La2Ni2AsP [P-6m2] / DFT-r2SCAN / cell volume: 119.1 Å³ / number of formula units Z: 1
tetragonal Ca4SnTe5 [I4/mmm, #139] / DFT-PBEsol / unit cell volume (Z = 2): 626.9 Å³
TiNbRu4IrAl3 [Amm2] / DFT-PBEsol / volume of the unit cell: 279.3 Å³ / number of atoms in the cell: 20
monoclinic Rb3Ni3PtO8 [C2/m, #12] / r²SCAN+U / volume of the unit cell: 406.5 Å³ / number of formula units Z: 2
hexagonal SrAlSbTe4 [P63mc, #186] / DFT-r2SCAN / unit cell volume (14 atoms): 497.8 Å³
orthorhombic Fe4Co4PtNi [Amm2, #38] / PET-OMat-S (machine-learned potential) / unit cell volume: 234.7 Å³ / number of formula units Z: 2 / volume per atom: 11.74 Å³
trigonal CdGeTe [P3m1, #156] / DFT (LDA) / volume of the unit cell: 71.57 Å³ / number of atoms in the cell: 3
trigonal Ga5AlN6 [P3m1, #156] / DFT-PBE / conventional cell volume: 138.9 Å³ / number of atoms in the cell: 12 / volume per atom: 11.57 Å³
tetragonal Tc2RuSi2 [I4/mmm, #139] / DFT-r2SCAN / unit-cell volume: 128.4 Å³ / number of atoms in the cell: 10 / volume per atom: 12.84 Å³
cubic YScAl4 [F-43m, #216] / DFT (LDA) / conventional cell volume (Z = 4): 434.2 Å³
half-Heusler MgPtSn / DFT-r2SCAN / unit cell volume (12 atoms): 249.8 Å³
orthorhombic Zr3Ni2Zn9 [Immm, #71] / DFT-r2SCAN / unit cell volume (Z = 2): 424.8 Å³